Simulation summary

Formula; Space group; Method; Result
aluminum(II) oxide; I4/mmm; DFT (r2SCAN); "volume of the conventional unit cell 102.1 Å³; number of formula units Z 4; volume per atom 12.77 Å³"
Al4Ga4P3As4Sb; Pm; GFN1-xTB (tight binding); "conventional cell volume 366.0 Å³; number of atoms in the cell 16; volume per atom 22.88 Å³"